Calculated properties

* oxygen-deficient perovskite Ca₂Mn₂O₅: PBE+U cell volume (18 atoms) 217.3 Å³